Rh7Ga in Fm-3m was studied in HSE06, where its unit cell volume (32 atoms) equals 432.2 Å³.

Mn3Si in Fm-3m was studied in revPBE, where its cell volume (Z = 4) equals 183.0 Å³ and its volume per atom equals 11.44 Å³.

Sr$_5$Te$_4$Se in C2/m was studied in SevenNet-0 (machine-learned potential), where its cell volume equals 733.8 Å³, its number of formula units Z equals 2 and its volume per atom equals 36.69 Å³.

Within WC, Tl3TaS4 in I-43m is found to have a cell volume V of 435.3 Å³ and a number of atoms in the cell of 16.

ZnNi5B4 in C2/m was studied in GGA-PBE, where its unit cell volume equals 357.6 Å³ and its number of formula units Z equals 4.

Within GFN1-xTB (tight binding), zinc-blende SiGe in F-43m is found to have a cell volume V of 185.1 Å³ and a number of formula units Z of 4.

Within LDA, SbSeI in Pnma is found to have a cell volume V (Z = 4) of 354.1 Å³.

Ta$_2$WNbSe$_8$ in P-6m2 was studied in rev-vdW-DF2, where its unit cell volume equals 261.2 Å³, its number of atoms in the cell equals 12 and its volume per atom equals 21.77 Å³.